DFT results

Heusler SnAg2Li | PET-MAD-S 1.6 (machine-learned potential) | unit cell volume (16 atoms): 289.4 Å³
Mn2VNb (No. 123) | r2SCAN | unit cell volume: 57.80 Å³ | number of atoms in the cell: 4
Al3Ir3Os3ZrHf2 (No. 156) | r2SCAN | unit cell volume: 185.6 Å³ | number of atoms in the cell: 12
GaMgYO4 (No. 62) | r2SCAN | unit cell volume (Z = 4): 296.0 Å³
SnCSi6 (R3m) | PBE | unit cell volume (hexagonal axes, Z = 3): 457.6 Å³
Al2Pt2Ba (No. 139) | r2SCAN | unit cell volume (Z = 2): 216.9 Å³
LuOI (P4/nmm) | r2SCAN+D3 | unit cell volume (Z = 2): 135.8 Å³ | volume per atom: 22.64 Å³
InAl3NP3 (No. 8) | PET-OMat-S (machine-learned potential) | unit cell volume: 307.9 Å³ | number of formula units Z: 2 | volume per atom: 19.25 Å³